Simulation summary

Mg2ZrO4 (C2/m); r²SCAN; isochoric heat capacity (50 K) 11.9 J/(mol K); isochoric heat capacity (100 K) 42.0 J/(mol K); isochoric heat capacity (200 K) 98.7 J/(mol K); isochoric heat capacity (298 K) 129.5 J/(mol K); isochoric heat capacity (600 K) 161.0 J/(mol K); isochoric heat capacity (1000 K) 169.4 J/(mol K)
Co<sub>3</sub>RhSc<sub>2</sub> (P6<sub>3</sub>/mmc, No. 194); r²SCAN; energy above hull 61 meV/atom; cohesive energy 5.05 eV/atom; states at Fermi level 0.49 per eV per atom; unenhanced Sommerfeld coefficient 6.96 mJ/(mol K²); density 7.13 g/cm³
La3AgGa2 (P4/mmm); r²SCAN; energy above hull 45 meV/atom; cohesive energy 3.89 eV/atom; states at Fermi level 0.77 per eV per atom; unenhanced Sommerfeld coefficient 10.86 mJ/(mol K²); density 6.78 g/cm³
C<sub>4</sub>Sc<sub>3</sub>Zn (Immm, No. 71); r²SCAN; energy above hull 46 meV/atom; cohesive energy 5.95 eV/atom; states at Fermi level 0.23 per eV per atom; unenhanced Sommerfeld coefficient 4.40 mJ/(mol K²); density 4.41 g/cm³
SrYPd4In2 (P-6m2); r²SCAN; energy above hull 21 meV/atom; cohesive energy 4.17 eV/atom; states at Fermi level 0.52 per eV per atom; unenhanced Sommerfeld coefficient 9.76 mJ/(mol K²); density 7.95 g/cm³
Mg<sub>2</sub>Ni<sub>3</sub>Zn (R-3m, No. 166); r²SCAN; energy above hull 5 meV/atom; cohesive energy 3.35 eV/atom; states at Fermi level 0.73 per eV per atom; unenhanced Sommerfeld coefficient 10.38 mJ/(mol K²); density 5.97 g/cm³
AlFe<sub>2</sub>Hf (Pm-3m, No. 221); PBEsol+DMFT; electronic heat capacity coefficient γ 17.488 mJ/(mol K²)
Fe<sub>3</sub>NbTa<sub>2</sub> (P4/mmm, No. 123); PBEsol+DMFT; electronic heat capacity coefficient γ 58.152 mJ/(mol K²)
Ba6Ag2Al (Fmmm); r²SCAN+rVV10; energy above hull 17 meV/atom; cohesive energy 2.76 eV/atom; states at Fermi level 0.92 per eV per atom; unenhanced Sommerfeld coefficient 19.44 mJ/(mol K²); density 4.53 g/cm³
4H-Ag; r²SCAN; energy above hull 0.0 meV/atom; cohesive energy 2.87 eV/atom; states at Fermi level 0.26 per eV per atom; unenhanced Sommerfeld coefficient 0.62 mJ/(mol K²); density 10.35 g/cm³ [observed: Ag (Fm-3m): Sommerfeld coefficient = 0.67 mJ/(mol K²) (low-temperature calorimetry), density = 10.49 g/cm³ (at STP); Ag (fcc, Fm-3m): cohesive energy = 284.6 kJ/mol]
Ag<sub>2</sub>Al<sub>2</sub>La (P4/nmm, No. 129); r²SCAN; energy above hull 25 meV/atom; cohesive energy 3.75 eV/atom; states at Fermi level 0.61 per eV per atom; unenhanced Sommerfeld coefficient 7.15 mJ/(mol K²); density 6.36 g/cm³
C<sub>2</sub>ErW (Pnma, No. 62); r²SCAN (remark: 4f levels left out); energy above hull 0.0 meV/atom; states at Fermi level 0.28 per eV per atom; unenhanced Sommerfeld coefficient 2.64 mJ/(mol K²); density 12.25 g/cm³; formation energy with spin-orbit coupling -0.419 eV/atom
ordered Mg<sub>0.2</sub>Zn<sub>0.8</sub>O (C2/m, No. 12), element: O; harmonic phonons in HSE06 (as a correction to r²SCAN's); ratio of the lowest phonon gap's upper edge to its lower (1 if there is no gap) by HSE06 1; zero-point energy by HSE06 55.2 meV per atom; vibrational entropy at 298 K by HSE06 42.6 J/(mol K); harmonic heat capacity at 298 K by HSE06 41.4 J/(mol K); mean frequency of O's phonons by HSE06 386 cm⁻¹; mean force constant of O by HSE06 152 N/m
BaMn3O4 (Pmmm), element: O; harmonic phonons (r²SCAN+U, with PBEsol+U's Born charges); ratio of the lowest phonon gap's upper edge to its lower (1 if there is no gap) by r2SCAN+U 1; zero-point energy by r2SCAN+U 45.7 meV per atom; vibrational entropy at 298 K by r2SCAN+U 205.6 J/(mol K); harmonic heat capacity at 298 K by r2SCAN+U 174.4 J/(mol K); mean frequency of O's phonons by r2SCAN+U 326 cm⁻¹; mean force constant of O by r2SCAN+U 111 N/m
(110) AlNiPdRh surface (F-43m, No. 216), 4.2 Å film; PBEsol+DMFT; electronic heat capacity coefficient γ 45.92 mJ/(mol K²)
Hg3AsSe4Br (P63mc); r²SCAN+rVV10; isochoric heat capacity (50 K) 117.0 J/(mol K); isochoric heat capacity (100 K) 174.6 J/(mol K); isochoric heat capacity (200 K) 208.8 J/(mol K); isochoric heat capacity (298 K) 216.9 J/(mol K); isochoric heat capacity (600 K) 222.3 J/(mol K); isochoric heat capacity (1000 K) 224.1 J/(mol K)
In<sub>2</sub>PtRh (P4/mmm, No. 123); r²SCAN; energy above hull 82 meV/atom; cohesive energy 4.47 eV/atom; states at Fermi level 0.37 per eV per atom; unenhanced Sommerfeld coefficient 3.48 mJ/(mol K²); density 12.83 g/cm³; formation energy with spin-orbit coupling -0.467 eV/atom
S<sub>2</sub>V<sub>3</sub> (I4/mmm, No. 139); PBEsol+DMFT; electronic heat capacity coefficient γ 8.815 mJ/(mol K²)
C<sub>3</sub>Nb<sub>2</sub>Ta (C2/m, No. 12); r²SCAN; energy above hull 13 meV/atom; cohesive energy 7.94 eV/atom; states at Fermi level 0.31 per eV per atom; unenhanced Sommerfeld coefficient 4.44 mJ/(mol K²); density 9.95 g/cm³; formation energy with spin-orbit coupling -0.655 eV/atom
K3GaS3 (P21/c); r²SCAN+rVV10; vibrational entropy (50 K) 36.4 J/(mol K); vibrational entropy (100 K) 98.0 J/(mol K); vibrational entropy (200 K) 191.8 J/(mol K); vibrational entropy (298 K) 255.5 J/(mol K); vibrational entropy (600 K) 373.1 J/(mol K); vibrational entropy (1000 K) 461.3 J/(mol K)
CuHfSn (P6<sub>3</sub>mc, No. 186); ab initio molecular dynamics (r²SCAN, at a learned potential's melting point); heat of fusion by ab initio dynamics 68.1 kJ/mol; change of volume on melting 6.6 %; volume of the crystal at the calculated melting point, by ab initio dynamics 19.36 Å³ per atom; density of the melt at the calculated melting point, by ab initio dynamics 9.67 g/cm³; mean diffusion coefficient of the melt's atoms at the calculated melting point, by ab initio dynamics 0.8 10⁻⁵ cm²/s; density of states at the Fermi level of the melt at the calculated melting point, by ab initio dynamics 0.60 per eV and atom
type-II clathrate Ge (Fd-3m, No. 227); r²SCAN; vibrational entropy (50 K) 3.1 J/(mol K); vibrational entropy (100 K) 10.0 J/(mol K); vibrational entropy (200 K) 22.5 J/(mol K); vibrational entropy (298 K) 31.3 J/(mol K); vibrational entropy (600 K) 48.0 J/(mol K); vibrational entropy (1000 K) 60.6 J/(mol K) [observed: Ge (cubic, Fd-3m): standard entropy = 31.1 J/(mol K) (298 K)]
Y3ZrSb4 (P2/c); r²SCAN+rVV10; energy above hull 36 meV/atom; cohesive energy 5.00 eV/atom; states at Fermi level 0.30 per eV per atom; unenhanced Sommerfeld coefficient 5.68 mJ/(mol K²); density 6.25 g/cm³; formation energy with spin-orbit coupling -1.229 eV/atom
V2CrNi9 (P4/mmm); r²SCAN; energy above hull 28 meV/atom; cohesive energy 4.68 eV/atom; states at Fermi level 0.49 per eV per atom; unenhanced Sommerfeld coefficient 13.9 mJ/(mol K²); density 8.59 g/cm³
MoRhIr2 (Ama2); r²SCAN; energy above hull 0.0 meV/atom; cohesive energy 6.67 eV/atom; states at Fermi level 0.63 per eV per atom; unenhanced Sommerfeld coefficient 5.92 mJ/(mol K²); density 16.99 g/cm³; formation energy with spin-orbit coupling -0.335 eV/atom
Co<sub>2</sub>Hf<sub>2</sub>Zn (Immm, No. 71); PBEsol+DMFT; electronic heat capacity coefficient γ 11.100 mJ/(mol K²)
MnAuO3 (P21/m); r²SCAN+U; isochoric heat capacity (50 K) 16.0 J/(mol K); isochoric heat capacity (100 K) 39.5 J/(mol K); isochoric heat capacity (200 K) 73.0 J/(mol K); isochoric heat capacity (298 K) 93.0 J/(mol K); isochoric heat capacity (600 K) 114.5 J/(mol K); isochoric heat capacity (1000 K) 121.0 J/(mol K)
Cu<sub>3</sub>Ni<sub>4</sub>Ti (I4/mmm, No. 139); r²SCAN; energy above hull 93 meV/atom; cohesive energy 4.51 eV/atom; states at Fermi level 0.63 per eV per atom; unenhanced Sommerfeld coefficient 11.84 mJ/(mol K²); density 8.67 g/cm³
Al<sub>2</sub>Fe<sub>9</sub>Ge (P-3m1, No. 164); PBEsol+DMFT; electronic heat capacity coefficient γ 321.5 mJ/(mol K²)
YAu11Ga (C2/m); r²SCAN; energy above hull 59 meV/atom; cohesive energy 3.65 eV/atom; states at Fermi level 0.32 per eV per atom; unenhanced Sommerfeld coefficient 9.6 mJ/(mol K²); density 15.86 g/cm³; formation energy with spin-orbit coupling -0.224 eV/atom
Cu<sub>4</sub>GaTe<sub>5</sub> (R3m, No. 160); r²SCAN+rVV10; energy above hull 50 meV/atom; cohesive energy 3.33 eV/atom; states at Fermi level 0.56 per eV per atom; unenhanced Sommerfeld coefficient 13.2 mJ/(mol K²); density 6.28 g/cm³; formation energy with spin-orbit coupling -0.119 eV/atom
Cu<sub>3</sub>N<sub>2</sub>O<sub>14</sub>Pb<sub>2</sub>Se<sub>2</sub> (Cmc2<sub>1</sub>, No. 36); r²SCAN+rVV10; vibrational entropy (50 K) 69 J/(mol K); vibrational entropy (100 K) 191 J/(mol K); vibrational entropy (200 K) 389 J/(mol K); vibrational entropy (298 K) 540 J/(mol K); vibrational entropy (600 K) 867 J/(mol K); vibrational entropy (1000 K) 1138 J/(mol K)